When Sr2BiGaO5 (Cmc2_1, No. 36) is calculated with HSE06, the computed band gap is 3.08 eV.

We ran HSE06 + SOC on holes in SrYCuSe3 (Cmcm, No. 63) and found that its S (900 K, doping 1e+18 cm⁻³) is 652 μV/K, its S (900 K, doping 1e+19 cm⁻³) is 454 μV/K, its S (900 K, doping 1e+20 cm⁻³) is 264 μV/K and its S (900 K, doping 1e+21 cm⁻³) is 108 μV/K.

When triclinic BiNiO3 is calculated with r2SCAN+U, the energy above hull (E_hull) is 26 meV per atom, the density ρ is 8.87 g cm⁻³ and the formation energy with SOC is -1.094 eV per atom.

We ran r2SCAN + SOC on conduction-band electrons in L12 Pd3Sn (Pm-3m, No. 221) (remark: The undoped crystal's own electrons and holes change the coefficient by 10 μV/K or more up to 10²¹ per cm³ at 300 K, up to 10²¹ at 600 K and up to 10²¹ at 900 K, and the second set's often at heavier doping and lower temperature too. Those values, of which some even have their sign reversed, hang on the overlap, and on giving electrons and holes the same relaxation time) and found that its maximum S²σ/τ at 900 K is 0.0070 ×10¹⁰ W/(m K² s).